Computed values

Formula; Space group; Theory; Total magnetic moment [μB/formula unit]
Al4Mn3CaO12; Im-3; r2SCAN+U; 11.0
RhAl4F15; R32; r2SCAN; 0.00